DFT results

Crystal; Symmetry; Method; Remark; Result
TeI2 (tellurium diiodide); P4_2/mnm, tetragonal; r2SCAN meta-GGA; -; unit cell volume (Z = 2) 316.4 Å³
PrRhSi; P2_13, cubic; r2SCAN meta-GGA; -; "unit cell volume 255.1 Å³; number of formula units Z 4"
Fe3NiAs2; P4mm, tetragonal; r2SCAN meta-GGA; -; volume of the conventional unit cell (Z = 1) 79.56 Å³
ZrW3S8; Pmm2, orthorhombic; GFN1-xTB (tight binding); doubtful: it relaxed to a cell whose proportions differ from the given one's by over 8%; unit cell volume (Z = 1) 216.1 Å³
GeAsSe; Pnna, orthorhombic; PBE+D3(BJ); -; cell volume (Z = 8) 599.9 Å³
N3S4O2F; P2_1/c, monoclinic; r2SCAN+rVV10; -; "unit cell volume 626.4 Å³; number of atoms in the cell 40; volume per atom 15.66 Å³"
MnPd3Cu4; R-3m, rhombohedral; r2SCAN meta-GGA; -; "cell volume V (hexagonal axes, 24 atoms) 318.7 Å³; volume per atom 13.28 Å³"
Ge5C7; Pmm2, orthorhombic; DFT (PBEsol); -; "unit cell volume 131.4 Å³; number of atoms in the cell 12"
NdMo6Se8; R-3; r2SCAN meta-GGA; -; volume of the unit cell (hexagonal axes, 45 atoms) 945.5 Å³
HfCoAl5; P4/mmm, tetragonal; PET-OMat-S (machine-learned potential); -; unit-cell volume (Z = 1) 112.5 Å³
Ga2BAs3; P3m1, trigonal; PET-OMAD-S (machine-learned potential); -; "unit cell volume 117.3 Å³; number of formula units Z 1"
AgNiFeTiO5; Pmn2_1, orthorhombic; r2SCAN+U; -; "unit cell volume (18 atoms) 213.7 Å³; volume per atom 11.87 Å³"